First-principles data

HSEsol predicts that ordered ZnTe₀.₅Se₀.₅ (P4̄m2, tetragonal) (remark: doubtful: it includes the strain energy of another functional's geometry) has a ΔH_mix relative to ZnSe (F4̄3m) and ZnTe (F4̄3m) of 24.46 meV atom⁻¹.